Simulation summary

At the DFT (PBE) level, H2InCrO4 [Pm] shows a cell volume (8 atoms) of 73.30 Å³.

According to r2SCAN meta-GGA, orthorhombic Ni2MgP2 [Fmmm, No. 69] has a cell volume of 262.1 Å³, a number of formula units Z of 4 and a volume per atom of 13.10 Å³.

At the r2SCAN meta-GGA level, RbNa2BO3 [Pmmn] shows a cell volume (Z = 2) of 207.8 Å³ and a volume per atom of 14.84 Å³.

According to DFT (PBEsol), trigonal InCaP [P3m1, No. 156] has a cell volume of 75.27 Å³ and a number of formula units Z of 1.

At the DFT (PBE) level, cubic Ca2OsNaO6 [Fm-3m, No. 225] shows a cell volume of 520.3 Å³ and a number of atoms in the cell of 40.

According to MS0, hexagonal Pd2YSb [P63/mmc, No. 194] has a cell volume of 159.1 Å³ and a number of atoms in the cell of 8.

At the BEEF-vdW level, rhombohedral K3B6O10Cl [R3m, No. 160] shows a cell volume (hexagonal axes, 60 atoms) of 815.4 Å³ and a volume per atom of 13.59 Å³.

According to PET-OMAD-S (machine-learned potential), InBC [P63/mmc] has a cell volume of 73.66 Å³ and a number of atoms in the cell of 6.